Computed values

CsUSe$_{2}$ (space group #166) / r2SCAN+rVV10 / U spin moment magnitude (with SOC) 2.52 μ_B / net spin moment with SOC 2.89 μB per formula unit
Li2TlAsS4 (space group I-42m), (100) surface, 13.2 Å film / PBEsol / surface formation energy 0.3 J/m2
Y$_{3}$Rh$_{2}$AgIn$_{3}$ (space group #189), (11$\bar{2}$0) surface, outermost layer 2 In, subsurface Rh$_{2}$Ag / r²SCAN / E$_{vac}$ − E$_{F}$ 4.0 eV
Fe$_{3}$O$_{4}$F$_{2}$ (space group #12) / r2SCAN+U / shear modulus of elasticity 74.8 GPa / Young's modulus 194 GPa / Poisson's ratio ν 0.30 / density ρ 4.68 g/cm3 / bulk modulus (K) 152 GPa / Ranganathan–Ostoja-Starzewski anisotropy index 1.7
Sr$_{2}$Bi (space group #122) / r²SCAN / density ρ 4.95 g/cm3 / decomposition energy ΔE$_{d}$ (compound minus competing phases) 74 meV/atom / cohesive energy 2.85 eV per atom; vs observed: Sr2Bi (La2Sb type, I4/mmm): density 5.75 g/cm³ (X-ray diffraction)
Pr3Ni (space group Pnma) / r²SCAN (remark: metallic, and in good metals electrons carry most of the heat) / Pugh ratio (K/G) 2.72 / longitudinal elastic wave velocity (v$_{l}$) 2.90 km/s / transverse sound velocity 1.44 km/s / Debye velocity 1.62 km/s / θ$_{D}$ 156 K / κ$_{L}$,min 0.34 W/m·K
Rb$_{2}$KCl$_{3}$ (space group #71) / r2SCAN+rVV10 / minimum K–Cl interatomic distance 3.14 angstrom / minimum Rb–Cl interatomic distance 3.23 angstrom
TiNb4Al (space group P21/m) / r²SCAN / volume per atom 17 Å3/atom
A15 Mo$_{3}$Ga / HSE06 / a-axis lattice constant 4.908 angstrom; vs observed: a = 4.943 Å (β-W type)
MgHf$_{2}$Ir$_{3}$ (space group #123) / r²SCAN / Fermi-level DOS projected onto Hf 5d orbitals (per eV per Hf atom) 0.37 / Fermi-level DOS projected onto Ir 5d orbitals (per eV per Ir atom) 0.32
BN (space group F-43m), Si on B's site next to a vacancy of B / HSE06 / E$_{bind}$ for Si$_{\mathrm{B}}$[+] + Vac$_{\mathrm{B}}$[0] ⇌ (Si$_{\mathrm{B}}$-Vac$_{\mathrm{B}}$)[+] (> 0 is attractive) 0.30 eV / E$_{bind}$ for Si$_{\mathrm{B}}$[+] + Vac$_{\mathrm{B}}$[-] ⇌ (Si$_{\mathrm{B}}$-Vac$_{\mathrm{B}}$)[0] (> 0 is attractive) 1.40 eV / E$_{bind}$ for Si$_{\mathrm{B}}$[+] + Vac$_{\mathrm{B}}$[2-] ⇌ (Si$_{\mathrm{B}}$-Vac$_{\mathrm{B}}$)[-] (> 0 is attractive) 2.14 eV
Mg$_{2}$CoRuAs$_{2}$ (space group #72) / r²SCAN (remark: metallic, and in good metals electrons carry most of the heat) / Pugh ratio (K/G) 2.04 / longitudinal elastic wave velocity (v$_{l}$) 5.39 km/s / transverse sound velocity 2.93 km/s / Debye velocity 3.27 km/s / θ$_{D}$ 385 K / κ$_{L}$,min 0.98 W/m·K
NbGaF$_{6}$ (space group #148) / HSE06 / calculated band-gap energy 4.4 eV
CrPt$_{6}$Ga (space group #123) / r²SCAN / lightness (L*) 81 / CIE 1976 a* coordinate 3 / CIELAB yellow-blue coordinate b* -2 / CIELAB chroma 3
RbSbBrF$_{3}$ (space group #2) / r²SCAN / root-mean-square displacement of rubidium atoms along a at 298 K 0.150 angstrom / rms displacement of Rb along the b axis at 298 K 0.173 angstrom / u$_{rms}$,∥c(Rb, 298 K) 0.164 angstrom / root-mean-square displacement of antimony atoms along a at 298 K 0.134 angstrom / rms displacement of Sb along the b axis at 298 K 0.152 angstrom / u$_{rms}$,∥c(Sb, 298 K) 0.140 angstrom
antifluorite K$_{2}$ReCl$_{6}$ / PBEsol (remark: not the ground state) / net spin moment 0.3 Bohr magnetons per atom